Computed values

When CaNiPaS4 (space group P21/m) is calculated with HSE06, the bandgap calculated with spin–orbit coupling (SOC) is 0.00 eV.
When Ba2Au4GeSb3 (space group P-4m2) is calculated with r2SCAN+rVV10, the bandgap calculated with spin–orbit coupling (SOC) is 0.00 eV.
We ran r2SCAN on HfTaMo (space group Imma) and found that its bandgap calculated with spin–orbit coupling (SOC) is 0.00 eV.
We ran r2SCAN on Hf4Rh3Zn (space group I4/mmm) and found that its bandgap calculated with spin–orbit coupling (SOC) is 0.00 eV.
When Hf4AuInN2 (space group P-6m2) is calculated with r2SCAN, the bandgap calculated with spin–orbit coupling (SOC) is 0.00 eV.
When IrPtBi4 (space group P2/m) is calculated with r2SCAN+rVV10, the bandgap calculated with spin–orbit coupling (SOC) is 0.00 eV.
We ran HSE06 on Y6Si2Te3Se (space group C2/m) and found that its bandgap calculated with spin–orbit coupling (SOC) is 0.00 eV.
When La4Ir3 (space group C2/m) is calculated with r2SCAN, the bandgap calculated with spin–orbit coupling (SOC) is 0.00 eV.